Simulation summary

Task: estimate the PBEsol result for Al8N4AsP3 (Cm).
Answer: unit-cell volume 472.1 Å³ and number of atoms in the cell 32